W2O2(PO4)(P2O7) (P-1) was studied in r²SCAN+U, where its minimum P–O interatomic distance equals 1.49 Å and its minimum W–O interatomic distance equals 1.69 Å.
rhombohedral Ti4C3P (R-3m) was studied in r²SCAN, where its second-order elastic constant C11 equals 419 GPa, its second-order elastic constant C12 equals 123 GPa, its second-order elastic constant C13 equals 126 GPa, its second-order elastic constant C33 equals 404 GPa, its second-order elastic constant C44 equals 175 GPa and its second-order elastic constant C14 equals -8.8 GPa.
Within r²SCAN, monoclinic Sr2SiS4 (P21/m) is found to have a ratio of bulk modulus to shear modulus of 2.07, a longitudinal sound velocity vL of 4.43 km s⁻¹, a transverse speed of sound of 2.40 km s⁻¹, a mean sound velocity vm of 2.68 km s⁻¹, a Debye temperature of 274 K and a minimal lattice thermal conductivity (k_min) of 0.61 W m-1 K-1.
Within r²SCAN+rVV10, orthorhombic BaErCuSe3 (Cmcm) (T = 600 K) is found to have a median group speed of heat-carrying modes in the direction of best heat conduction of 1.6 km s⁻¹ and a median phonon lifetime (heat-carrying modes, κ_max direction) of 5.8 ps.
the monoclinic PtSeTe (010) surface (P21/m) (5.9 Å thick film) was studied in HSE (remark: doubtful: it includes the strain energy of another functional's geometry), where its E_surf equals 0.84 J/m².
Within r²SCAN, TiV3C2As2 (P3m1) is found to have a second-order elastic constant C11 of 353 GPa, a second-order elastic constant C12 of 119 GPa, a second-order elastic constant C13 of 140 GPa, a second-order elastic constant C33 of 364 GPa, a second-order elastic constant C44 of 176 GPa and a second-order elastic constant C14 of -4.6 GPa.
Within r²SCAN, trigonal In2GaN3 (P-3m1) (at 5 GPa) is found to have an a of 3.170 Å, a c-axis length of 7.798 Å, a ρ_calc of 8.353 g cm⁻³, an average nearest-neighbour interatomic distance of 2.222 Å, a distance from indium to the closest atom in its first coordination shell of 2.280 Å and a longest In–X distance (X = first-shell neighbor) of 2.296 Å.
hexagonal LaMg2ZnP3 (P63/mmc) was studied in r²SCAN, where its electron band mass equals 0.51 m₀.
Ti2CoCu (P4/mmm) was studied in r²SCAN, where its ωp equals 4.05 eV, its root-mean-square Fermi velocity equals 4.22 ×10⁵ m/s, its interconnect figure of merit ρλ equals 13.4 ×10⁻¹⁶ Ω m², its minimum plasma energy ħω_p equals 4.00 eV, its highest plasma frequency ωp in any direction equals 4.07 eV and its product of bulk resistivity and mean free path (ρ0λ) along the optimal axis equals 13.1 ×10⁻¹⁶ Ω m².
Within r²SCAN with hybrid band edges, the a-Sr0.6Y0.4O1.2/GaN heterojunction (remark: a learned potential made the glass; this method failed a lab check: barrier for electrons) is found to have a conduction-band offset ΔEc (insulator minus the semiconductor) of 1.28 eV.
tetragonal Y4BiTe3 (I4/mmm) was studied in r²SCAN+rVV10, where its minimum Y–Te interatomic distance equals 3.08 Å and its minimum Y–Bi interatomic distance equals 3.09 Å.
Within r²SCAN, trigonal LaPdAuSn (P-3m1) is found to have a D(EF) of 0.65 per eV per atom.
Within r²SCAN with HSE06 band edges, interstitial oxygen in hexagonal Bi2Si3O9 (P63/m) (in the growth environment that most promotes this defect) (remark: further charges may be stable) is found to have a defect formation energy at the valence band maximum (q = 0) of 3.45 eV, a defect formation energy at the valence band maximum (q = -1) of 5.08 eV and a defect formation energy at the valence band maximum (q = -2) of 7.77 eV.
Within GGA-PBEsol, tetragonal Ti4ZrCu (P4/mmm) is found to have a ρλ perpendicular to the c-axis of 11.68 10⁻¹⁶ Ω m², a ρ0λ along c of 17.22 10⁻¹⁶ Ω m², a Poisson's ratio (Hill) of 0.331, a polycrystalline P-wave velocity of 5.571 km s⁻¹, a vt (polycrystal) of 2.798 km s⁻¹ and a Debye temperature derived from elastic moduli of 365.7 K.
Rb2S(110) deposited on Sr3GaN3(10-11) was studied in r²SCAN+rVV10 with HSE06 band edges, where its ΔEv (film relative to the substrate) equals -1.15 eV and its ΔEc (film relative to the substrate) equals 0.39 eV.
Within r²SCAN, orthorhombic Sc6Ru5Si (Cmmm) is found to have a D(EF) of 0.49 per eV per atom.